Computed values

NiPdV$_2$Si$_2$ (R3m) by PET-OMat-S (machine-learned potential) -> volume of the unit cell (hexagonal axes) 271.2 Å³, number of formula units Z 3, volume per atom 15.07 Å³
C$_6$H$_4$FNO (P2$_1$) by PET-MAD-S 1.6+D3(BJ) (machine-learned potential) -> volume of the unit cell 291.8 Å³, number of atoms in the cell 26
V$_2$UN$_2$ (R-3m) by DFT-r2SCAN -> volume of the unit cell (hexagonal axes, Z = 3) 177.9 Å³, volume per atom 11.86 Å³
Pb3CdSe2Te2 (R3m) by DFT (LDA) -> volume of the unit cell (hexagonal axes, Z = 3) 865.1 Å³, volume per atom 36.05 Å³